DFT results

According to TASK, WRuAg₂ [I4̄m2] has a density of states within about 0.2 eV of the Fermi energy of 0.562 states/eV per atom and an average Fermi velocity of 3.032 10⁵ m/s.

According to DFT (r2SCAN), HfPdMn [I4mm] (remark: not the ground state) has a density of states within about 0.2 eV of the Fermi energy of 0.572 states/eV per atom, an average Fermi velocity of 4.513 10⁵ m/s, a spin polarization near the Fermi level of -36.62 %, a polycrystalline shear modulus in the Voigt-Reuss-Hill approximation of 54.50 GPa, a polycrystalline Young's modulus (Hill) of 143.4 GPa and a C11 of 176.7 GPa.

At the DFT (r2SCAN) level, IrCu₂Te₆ [P3̄1m] shows a density of states within about 0.2 eV of the Fermi energy of 0.566 states/eV per atom.

According to r2SCAN+SOC, A15 Ti₃Pt (at p = 4.5 GPa) has a density of states within about 0.2 eV of the Fermi energy of 1.142 states/eV per atom.

At the DFT-LDA level, Rh₂CoPtAl₄ [R3̄m] ((0001) in-plane biaxial strain of +2%, no out-of-plane cell relaxation) shows a density of states within about 0.2 eV of the Fermi energy of 0.602 states/eV per atom, a spin polarization near the Fermi level of 9.91 % and a largest on-site spin moment of 0.514 μB.

At the DFT (PBEsol) level, Ru₂Co₃Ag₃ [Pmm2] shows a density of states within about 0.2 eV of the Fermi energy of 0.928 states/eV per atom, a spin polarization near the Fermi level of -23.42 % and a largest on-site spin moment of 1.801 μB.

At the DFT (r2SCAN) level, In₃NAs₂ [P3m1] shows a density of states within about 0.2 eV of the Fermi energy of 0.107 states/eV per atom.

At the DFT (r2SCAN) level, a (112̄0) surface slab of TiAgIn (slab thickness of about 9 Å) shows a density of states within about 0.2 eV of the Fermi energy of 0.902 states/eV per atom.

According to DFT-LDA, BaLaPt [P4/nmm] (remark: doubtful) has a density of states within about 0.2 eV of the Fermi energy of 0.995 states/eV per atom.

At the DFT-LDA level, B2 rhodium aluminide [Pm3̄m] ((110)-plane biaxial strain: -2%) shows a density of states within about 0.2 eV of the Fermi energy of 0.310 states/eV per atom and an average Fermi velocity of 5.195 10⁵ m/s.

According to SG4, CoAsTe [Pmn2₁] has a density of states within about 0.2 eV of the Fermi energy of 0.320 states/eV per atom.

According to HISS, CaNi2Si [P63/mmc] has a density of states within about 0.2 eV of the Fermi energy of 0.367 states/eV per atom.

At the v2-sregTM level, heazlewoodite-type nickel subselenide shows a density of states within about 0.2 eV of the Fermi energy of 0.432 states/eV per atom.

At the vdW-DF-C09 level, fcc iridium shows a density of states within about 0.2 eV of the Fermi energy of 0.924 states/eV per atom and an average Fermi velocity of 7.912 10⁵ m/s.

At the DFT (PBEsol) level, Mn2Ge [P63/mmc] (-0.5% biaxial strain in the (0001) plane) shows a density of states within about 0.2 eV of the Fermi energy of 0.940 states/eV per atom, a spin polarization near the Fermi level of -21.22 %, a largest on-site spin moment of 2.117 μB, a strain energy per atom of 0.869 meV/atom and a direction-averaged in-plane stress σ_ip (positive for tension) of -2.337 GPa.

According to AM05+SOC, Y2Rh [Fm-3m] has a density of states within about 0.2 eV of the Fermi energy of 0.969 states/eV per atom and an average Fermi velocity of 4.181 10⁵ m/s.